Simulation summary

Compound; Space group; System; Theory; BSE binding energy of the lowest singlet exciton [eV]; First bright exciton energy above S_1 [meV]; Energy difference ΔE between the first non-dark singlet state and the lowest singlet state [meV]; Total oscillator strength of the lowest bright exciton [per nm³]; First bright exciton's oscillator strength in its most strongly absorbed polarisation [per nm³]; Singlet–triplet energy gap ΔE_ST [meV]
NH4Al6(C3H6ON5)F20·H2O; P1; gap: G0W0; the Bethe-Salpeter equation (on r2SCAN's bands); 2.501; 631; 192; 0.27; 0.8; 1257.6